Task: estimate the r2SCAN result for orthorhombic In2AlAs2Sb [Imm2].
Answer: volume of the unit cell (12 atoms) 344.0 Å³ and volume per atom 28.67 Å³

Task: estimate the r2SCAN result for Na3Np2ZrS6 [C2/m].
Answer: volume of the unit cell (24 atoms) 543.8 Å³ and volume per atom 22.66 Å³